Calculated properties

Ti2Pd5Pt in No. 55
functional: DFT (r2SCAN)
imaginary part of the interband dielectric function at 3 eV: 32
imaginary part of the interband dielectric function at 5 eV: 6.2

PrRuSi2 in No. 11
functional: DFT (r2SCAN)
imaginary part of the interband dielectric function at 0.5 eV: 34
imaginary part of the interband dielectric function at 0.75 eV: 29
imaginary part of the interband dielectric function at 1 eV: 17
imaginary part of the interband dielectric function at 1.25 eV: 17
imaginary part of the interband dielectric function at 1.5 eV: 16
imaginary part of the interband dielectric function at 2 eV: 14

SrAgZn in No. 187
functional: DFT (r2SCAN)
imaginary part of the interband dielectric function at 0.5 eV: 62
imaginary part of the interband dielectric function at 0.75 eV: 18
imaginary part of the interband dielectric function at 1 eV: 8.6
imaginary part of the interband dielectric function at 1.25 eV: 17
imaginary part of the interband dielectric function at 1.5 eV: 17
imaginary part of the interband dielectric function at 2 eV: 9.1

Nb4GaB2P in No. 187
functional: DFT (r2SCAN)
imaginary part of the interband dielectric function at 3 eV: 16
imaginary part of the interband dielectric function at 5 eV: 13

ScPtAl4Ge2 in R-3m
functional: DFT (r2SCAN)
imaginary part of the interband dielectric function at 0.5 eV: 13
imaginary part of the interband dielectric function at 0.75 eV: 19
imaginary part of the interband dielectric function at 1 eV: 18
imaginary part of the interband dielectric function at 1.25 eV: 16
imaginary part of the interband dielectric function at 1.5 eV: 19
imaginary part of the interband dielectric function at 2 eV: 26

Sc3AuO in No. 140
functional: DFT (r2SCAN)
imaginary part of the interband dielectric function at 3 eV: 12
imaginary part of the interband dielectric function at 5 eV: 7.7

VRh6Al in P4/mmm
functional: DFT (r2SCAN)
imaginary part of the interband dielectric function at 0.5 eV: 66
imaginary part of the interband dielectric function at 0.75 eV: 65
imaginary part of the interband dielectric function at 1 eV: 66
imaginary part of the interband dielectric function at 1.25 eV: 66
imaginary part of the interband dielectric function at 1.5 eV: 73
imaginary part of the interband dielectric function at 2 eV: 45

BaMg2PtGa in No. 107
functional: DFT (r2SCAN)
imaginary part of the interband dielectric function at 3 eV: 8.2
imaginary part of the interband dielectric function at 5 eV: 4.9

Sc5Mg2Ag2Zn in No. 127
functional: DFT (r2SCAN)
imaginary part of the interband dielectric function at 3 eV: 8.0
imaginary part of the interband dielectric function at 5 eV: 11

Hf4Ru3Rh in No. 139
functional: DFT (r2SCAN)
imaginary part of the interband dielectric function at 3 eV: 14
imaginary part of the interband dielectric function at 5 eV: 13

NiCu in No. 166
functional: DFT (r2SCAN)
imaginary part of the interband dielectric function at 3 eV: 9.6
imaginary part of the interband dielectric function at 5 eV: 4.1

BaIn5 in P6/mmm
functional: DFT (r2SCAN)
imaginary part of the interband dielectric function at 3 eV: 8.5
imaginary part of the interband dielectric function at 5 eV: 4.0

La2Pd3PtGe4 in No. 115
functional: DFT (r2SCAN)
imaginary part of the interband dielectric function at 3 eV: 6.9
imaginary part of the interband dielectric function at 5 eV: 7.9

Ca4Rh2Ag in No. 139
functional: DFT (r2SCAN)
imaginary part of the interband dielectric function at 0.5 eV: 36
imaginary part of the interband dielectric function at 0.75 eV: 38
imaginary part of the interband dielectric function at 1 eV: 24
imaginary part of the interband dielectric function at 1.25 eV: 27
imaginary part of the interband dielectric function at 1.5 eV: 16
imaginary part of the interband dielectric function at 2 eV: 11

CuTaNbS4 in P3m1
functional: r²SCAN+rVV10
imaginary part of the interband dielectric function at 0.5 eV: 3.9
imaginary part of the interband dielectric function at 0.75 eV: 0.56
imaginary part of the interband dielectric function at 1 eV: 6.2
imaginary part of the interband dielectric function at 1.25 eV: 2.5
imaginary part of the interband dielectric function at 1.5 eV: 0.73
imaginary part of the interband dielectric function at 2 eV: 7.2

ordered La2Br2.5Cl0.5 in No. 12
functional: r²SCAN+rVV10
imaginary part of the interband dielectric function at 3 eV: 3.4
imaginary part of the interband dielectric function at 5 eV: 0.77

La4RhAg3 in No. 123
functional: DFT (r2SCAN)
imaginary part of the interband dielectric function at 0.5 eV: 89
imaginary part of the interband dielectric function at 0.75 eV: 41
imaginary part of the interband dielectric function at 1 eV: 22
imaginary part of the interband dielectric function at 1.25 eV: 14
imaginary part of the interband dielectric function at 1.5 eV: 13
imaginary part of the interband dielectric function at 2 eV: 13

CaLaCu2 in No. 38
functional: DFT (r2SCAN)
imaginary part of the interband dielectric function at 3 eV: 6.8
imaginary part of the interband dielectric function at 5 eV: 4.6

Mg5Pt6Ga in No. 71
functional: DFT (r2SCAN)
imaginary part of the interband dielectric function at 3 eV: 11
imaginary part of the interband dielectric function at 5 eV: 5.5

SrMg2Ga in No. 63
functional: DFT (r2SCAN)
imaginary part of the interband dielectric function at 0.5 eV: 28
imaginary part of the interband dielectric function at 0.75 eV: 17
imaginary part of the interband dielectric function at 1 eV: 16
imaginary part of the interband dielectric function at 1.25 eV: 28
imaginary part of the interband dielectric function at 1.5 eV: 32
imaginary part of the interband dielectric function at 2 eV: 31

Pt7AuBi2Sb2 in No. 139
functional: DFT (r2SCAN)
imaginary part of the interband dielectric function at 0.5 eV: 104
imaginary part of the interband dielectric function at 0.75 eV: 55
imaginary part of the interband dielectric function at 1 eV: 42
imaginary part of the interband dielectric function at 1.25 eV: 38
imaginary part of the interband dielectric function at 1.5 eV: 34
imaginary part of the interband dielectric function at 2 eV: 17

Ag7Zn5Sn in No. 44
functional: DFT (r2SCAN)
imaginary part of the interband dielectric function at 0.5 eV: 128
imaginary part of the interband dielectric function at 0.75 eV: 88
imaginary part of the interband dielectric function at 1 eV: 63
imaginary part of the interband dielectric function at 1.25 eV: 39
imaginary part of the interband dielectric function at 1.5 eV: 37
imaginary part of the interband dielectric function at 2 eV: 26

ScNi2B2 in I4/mmm
functional: DFT (r2SCAN)
imaginary part of the interband dielectric function at 3 eV: 9.7
imaginary part of the interband dielectric function at 5 eV: 6.9

La4Sn2O in No. 139
functional: DFT (r2SCAN)
imaginary part of the interband dielectric function at 3 eV: 12
imaginary part of the interband dielectric function at 5 eV: 6.6

V2CP MAX phase
functional: DFT (r2SCAN)
imaginary part of the interband dielectric function at 0.5 eV: 34
imaginary part of the interband dielectric function at 0.75 eV: 32
imaginary part of the interband dielectric function at 1 eV: 44
imaginary part of the interband dielectric function at 1.25 eV: 39
imaginary part of the interband dielectric function at 1.5 eV: 28
imaginary part of the interband dielectric function at 2 eV: 20

MgIrGe2 in Cmcm
functional: DFT (r2SCAN)
imaginary part of the interband dielectric function at 3 eV: 14
imaginary part of the interband dielectric function at 5 eV: 11

Zr3C2P in No. 194
functional: DFT (r2SCAN)
imaginary part of the interband dielectric function at 3 eV: 11
imaginary part of the interband dielectric function at 5 eV: 8.6

Y6ZnSe5 in No. 12
functional: DFT (r2SCAN)
imaginary part of the interband dielectric function at 3 eV: 4.3
imaginary part of the interband dielectric function at 5 eV: 5.6

PdCu2Au in No. 225
functional: DFT (r2SCAN)
imaginary part of the interband dielectric function at 3 eV: 8.5
imaginary part of the interband dielectric function at 5 eV: 4.9

BaSn2P2 in R-3m
functional: r²SCAN+rVV10
imaginary part of the interband dielectric function at 0.5 eV: 1.5
imaginary part of the interband dielectric function at 0.75 eV: 3.1
imaginary part of the interband dielectric function at 1 eV: 5.6
imaginary part of the interband dielectric function at 1.25 eV: 9.4
imaginary part of the interband dielectric function at 1.5 eV: 14
imaginary part of the interband dielectric function at 2 eV: 15

Mg4In3Sn in No. 51
functional: DFT (r2SCAN)
imaginary part of the interband dielectric function at 3 eV: 7.2
imaginary part of the interband dielectric function at 5 eV: 1.3

Y2ZrNiCu2Al3 in No. 38
functional: DFT (r2SCAN)
imaginary part of the interband dielectric function at 0.5 eV: 60
imaginary part of the interband dielectric function at 0.75 eV: 35
imaginary part of the interband dielectric function at 1 eV: 27
imaginary part of the interband dielectric function at 1.25 eV: 24
imaginary part of the interband dielectric function at 1.5 eV: 22
imaginary part of the interband dielectric function at 2 eV: 19